With DFT (r2SCAN), we obtain for Sc3WB7 (scandium tungsten boride) [Cmcm, no. 63] a distance between nearest boron atoms of 1.72 angstrom, a nearest-neighbour W–B distance of 2.27 angstrom and a nearest-neighbour Sc–B distance of 2.48 angstrom.